Ag2MgSiSe4 (space group I-42m) by r2SCAN and r2SCAN+rVV10 (remark: signs depend on the cell's orientation) -> Pockels tensor component r41 1.79 pm/V, Pockels tensor component r63 1.37 pm/V
roquesite (copper indium sulfide) by DFT-r2SCAN -> specific heat (300 K) 0.382 J/g·K
monoclinic MgCd2ZnSb4 (space group P2_1), temperature: 300 by DFT-r2SCAN -> max. principal κL (300 K, BTE, r2SCAN) 1.30 W/mK, average LTC at 300 K excluding isotope scattering, from r2SCAN Boltzmann transport calculations 1.18 W/mK, four-phonon scattering fraction for heat-carrying modes at 300 K from the Boltzmann transport equation with r2SCAN 11.2 %, MFP below which phonons contribute 50% of κ_lat at 300 K (r²SCAN, BTE) 85.8 nm, aa component of the lattice thermal conductivity tensor at 300 K (BTE with r2SCAN force constants) 1.04 W/mK, lattice thermal conductivity along the b axis at 300 K (BTE, r2SCAN) 1.19 W/mK
monoclinic Mn2Co2Al7 (space group C2/m) by DFT-r2SCAN -> magnitude of CQ(Co) 28.6 MHz, frequency of the uppermost Co NQR line 6.07 MHz
triclinic AsTeS2 (space group P1) by r2SCAN+rVV10 -> upper bound to the double-well depth of the polar distortion 17.5 meV atom⁻¹, excess energy of the non-polar reference phase over the polar crystal 17.5 meV atom⁻¹
rhombohedral NaErS2 (0001)/rhombohedral RbErO2 (0001), fit 2 by r2SCAN+rVV10 with HSE06 band edges (remark: 4f levels left out) -> ΔEv (film relative to the substrate) 0.582 eV, ΔEc (film relative to the substrate) -1.37 eV
BaHgBr6 (space group P2/m) by r2SCAN + SOC -> magnitude of the valence-band spin splitting 0.00 meV, linear-in-k valence-band spin-splitting parameter 0.00 eV Å, conduction-band spin splitting 0.00 meV, SOC-induced spin-splitting parameter α (conduction band) 0.00 eV Å
cubic CaVO2 (space group Fd-3m) by r2SCAN+U -> maximum local moment m_max 2.21 μ_B, magnetisation μ0M 0.00 T, FM stabilisation energy against the most favourable competing order -148 meV per magnetic atom